With r²SCAN, we obtain for Y4S3 (space group C2/m) a C11 of 129 GPa, a C12 of 60.0 GPa, a C13 of 55.9 GPa, a C22 of 133 GPa, a C23 of 45.5 GPa and a C33 of 153 GPa. Calculations on PdPtB (space group P2/m) with r²SCAN yield a C46 of 5.8 GPa. With r²SCAN, we obtain for TaNb2Pt3 (space group Pmma) a C44 of 93.9 GPa, a C55 of 134 GPa and a C66 of 93.8 GPa. With r²SCAN, we obtain for Cu2CdGeSe2S2 (space group C2) a C44 of 38.5 GPa, a C55 of 23.5 GPa, a C66 of 39.0 GPa, a C15 of -11.6 GPa, a C25 of -0.7 GPa and a C35 of 7.4 GPa. Calculations on LaInO3 (lanthanum indium oxide) (space group P63cm) with r²SCAN yield a C11 of 198 GPa, a C12 of 99.4 GPa, a C13 of 114 GPa, a C33 of 212 GPa and a C44 of 62.9 GPa. Calculations on Cu2CdSiSe2S2 (space group C2) with r²SCAN yield a C46 of -0.7 GPa. With r²SCAN, we obtain for GdCuS2 (space group P21/c) a C46 of -4.6 GPa. Calculations on Rh2SnTe (space group P21/c) with r²SCAN yield a C11 of 185 GPa, a C12 of 88.2 GPa, a C13 of 136 GPa, a C22 of 157 GPa, a C23 of 114 GPa and a C33 of 198 GPa. Calculations on ZrTi3C2Se2 (space group P3m1) with r²SCAN yield a C11 of 311 GPa, a C12 of 84.5 GPa, a C13 of 95.2 GPa, a C33 of 330 GPa, a C44 of 136 GPa and a C14 of -5.2 GPa. With r²SCAN, we obtain for Zr2TiNi4P4 (space group Pm) a C11 of 266 GPa, a C12 of 111 GPa, a C13 of 107 GPa, a C22 of 277 GPa, a C23 of 114 GPa and a C33 of 301 GPa. With r²SCAN, we obtain for ScZrCu2 (space group Pm) a C11 of 142 GPa, a C12 of 76.0 GPa, a C13 of 73.2 GPa, a C22 of 171 GPa, a C23 of 86.9 GPa and a C33 of 169 GPa. Calculations on LaCu4P3 (space group P4/mmm) with r²SCAN yield a C11 of 209 GPa, a C12 of 48.0 GPa, a C13 of 86.2 GPa, a C33 of 131 GPa, a C44 of 43.1 GPa and a C66 of 44.5 GPa. Calculations on BaPd2Al5 (space group Immm) with r²SCAN yield a C11 of 145 GPa, a C12 of 53.9 GPa, a C13 of 30.5 GPa, a C22 of 153 GPa, a C23 of 46.4 GPa and a C33 of 108 GPa. Calculations on Co5Ir (space group C2/m) with r²SCAN yield a C44 of 156 GPa, a C55 of 91.9 GPa, a C66 of 153 GPa, a C15 of 43.2 GPa, a C25 of -2.8 GPa and a C35 of -45.8 GPa. With r²SCAN, we obtain for NbCoSn (space group F-43m) a C11 of 318 GPa, a C12 of 94.9 GPa and a C44 of 71.6 GPa. Calculations on Sr3Ir4In4 (space group I-43m) with r²SCAN yield a C11 of 129 GPa, a C12 of 73.8 GPa and a C44 of 44.4 GPa.